## Mg2Cu3Ge in P63/mmc, Fe substituting for Cu, 1 in 18
SevenNet-0 (machine-learned potential) results
ΔE_sub: 0.5 eV